Computed values

compound & symmetry & system & functional & result \\
\hline
hexagonal LaNi$_4$Ga & No. 187 & - & DFT (r2SCAN) & bulk modulus B 138 GPa \\
tetragonal MnPd$_{14}$Sn & No. 123 & - & r2SCAN + spin-orbit coupling & magnetic anisotropy energy density -0.10 MJ/m³; magnetocrystalline energy -0.15 meV per magnetic atom; magnetization due to electron spin 0.29 T \\
GeSi5 & Pmn21 & (010) surface, 11.6 Å film, hydrogen-capped & DFT-PBEsol & surface energy γ relative to the bulk crystal and gas-phase H$_2$ 0.248 J/m² \\
hexagonal Fe$_6$Ge$_2$B & No. 189 & - & DFT (r2SCAN) & average Bader volume of Fe 10.7 Å^3; average Bader volume of Ge 14.8 Å^3; average Bader volume of B 8.5 Å^3 \\
hexagonal Ta$_2$V$_2$AuC$_3$ & No. 194 & - & DFT (r2SCAN) & N_5d(E$_F$) of Ta in states/(eV·Ta atom) 0.33; N_3d(E$_F$) of V in states/(eV·V atom) 1.71; N_5d(E$_F$) of Au in states/(eV·Au atom) 0.31; N_2p(E$_F$) of C in states/(eV·C atom) 0.090 \\
Zr2ZnSb3 & P-4m2 & - & DFT (r2SCAN) & cell volume per atom 22.6 Å³ per atom \\
orthorhombic PtCu$_2$Au & No. 47 & - & DFT (r2SCAN) & elastic constant C$_{44}$ 83.9 GPa; elastic constant C$_{55}$ 53.4 GPa; elastic constant C$_{66}$ 87.2 GPa \\
bixbyite In$_2$O$_3$ & No. 206 & Ti$_{In}$-V$_{In}$ complex & hybrid DFT (HSE06) & metastable acceptor ionization energy (0/1-) 1.92 eV; metastable E$_{CBM}$ - E(0/1-) 0.68 eV; metastable E(1-/2-) - E$_{VBM}$ 1.49 eV; metastable E$_{CBM}$ - E(1-/2-) 1.11 eV \\